Formula, Space group, Method, Result, experiment
rock-salt tantalum carbide, No. 225, r2SCAN, density ρ 14.37 g/cc; mean nearest-neighbor separation 2.234 Å; length of lattice vector a 4.468 Å; average Ta-site bond length (6 nearest neighbors) 2.234 Å, "density = 14.5 g/cm³ (fcc), a = 4.459 Å (NaCl type)"
tetragonal ThPb, No. 141, r2SCAN, density ρ 11.85 g/cc; decomposition energy ΔE_d (compound minus competing phases) 131 meV per atom; cohesive energy per atom 4.73 eV per atom; total DOS at the Fermi energy 0.86 per eV per atom, "density = 12.51 g/cm³ (tetragonal, related to α-ThSi2, X-ray density, X-ray powder diffraction)"
rhombohedral YCd2AsSe2, No. 160, r²SCAN+rVV10, density ρ 5.60 g/cc; cohesive energy per atom 3.66 eV per atom, -
orthorhombic Ba2AgSbO5, No. 65, r2SCAN, density ρ 6.67 g/cc; cohesive energy per atom 4.70 eV per atom, -
hexagonal LiO (lithium peroxide), No. 187, PBEsol, density ρ 2.323 g/cc; mean nearest-neighbor separation 1.789 Å; length of lattice vector a 3.108 Å; length of lattice vector c 3.921 Å; minimum nearest-neighbour distance for Li 1.950 Å, LiO (P63/mmc): density = 2.31 g/cm³
trigonal Sr2AgIn3, No. 156, r2SCAN, density ρ 5.90 g/cc; decomposition energy ΔE_d (compound minus competing phases) 53 meV per atom; cohesive energy per atom 2.76 eV per atom; total DOS at the Fermi energy 0.54 per eV per atom, -
cubic Ni2ZnSi, No. 225, r2SCAN, density ρ 7.87 g/cc; decomposition energy ΔE_d (compound minus competing phases) 61 meV per atom; cohesive energy per atom 4.21 eV per atom; total DOS at the Fermi energy 0.41 per eV per atom, -
triclinic Ag2CuO(SeO3), No. 2, r²SCAN+rVV10, density ρ 6.44 g/cc; decomposition energy ΔE_d (compound minus competing phases) 123 meV per atom; cohesive energy per atom 3.59 eV per atom; total DOS at the Fermi energy 0.15 per eV per atom, -